Compound & Space group & Method & Result \\
\hline
La$_2$Ta$_2$C$_3$ (lanthanum tantalum carbide) & C2/m & DFT (r2SCAN) & cell volume 226.5 Å³; number of atoms in the cell 14 \\
Ti$_3$Mn$_3$Te$_2$O$_{16}$ & Cm & r2SCAN+U & cell volume 580.3 Å³; number of formula units Z 2 \\
Al$_8$CdMg$_7$O$_8$N$_8$ & P1 & hybrid DFT (HSE06) & cell volume 361.3 Å³; number of formula units Z 1 \\
In$_5$Bi intermetallic & R$\bar{3}$m & DFT-PBE & cell volume (hexagonal axes) 595.2 Å³; number of atoms in the cell 18; volume per atom 33.06 Å³ \\
In2Sn & C2/m & DFT-PBEsol & cell volume (Z = 4) 311.4 Å³ \\
MgHgZnSe$_3$ (magnesium mercury zinc selenide) & P3m1 & DFT (LDA) & cell volume 151.2 Å³; number of atoms in the cell 6 \\
Ca$_3$AsFBr$_2$ & P4/mmm & DFT-PBEsol & cell volume (Z = 1) 185.9 Å³ \\
MnP (manganese phosphide) & Pnma & DFT (r2SCAN) & cell volume 105.0 Å³; number of atoms in the cell 8; volume per atom 13.12 Å³ \\
Zr$_3$WO$_8$ (zirconium tungsten oxide) & P$\bar{4}$m2 & DFT-PBE & cell volume (Z = 1) 133.7 Å³ \\
Fr3KTe2 & P-4m2 & r2SCAN+rVV10 & cell volume 344.3 Å³; number of atoms in the cell 6; volume per atom 57.38 Å³ \\
Rb$_3$K$_3$Ag$_2$O$_2$ (rubidium potassium silver oxide) & P$\bar{4}$m2 & DFT-PBE & cell volume 339.8 Å³; number of atoms in the cell 10 \\
NaZn$_2$GaO$_4$ (sodium zinc gallium oxide) & I$\bar{4}$2m & CHGNet 0.3.0 (machine-learned potential) & cell volume (Z = 2) 205.5 Å³; volume per atom 12.84 Å³ \\
MgPd3 & P63/mmc & DFT (r2SCAN) & cell volume (Z = 2) 122.1 Å³ \\
Ba2RuNbO6 & P4/mmm & MACE-MPA-0 (machine-learned potential) & cell volume 140.4 Å³; number of formula units Z 1 \\
calcite (calcium carbonate) & - & DFT (r2SCAN) & cell volume (hexagonal axes) 366.9 Å³; number of formula units Z 6 \\
Nb$_2$RuAl$_3$ intermetallic & R$\bar{3}$m & HISS & cell volume (hexagonal axes, 18 atoms) 274.0 Å³; volume per atom 15.22 Å³ \\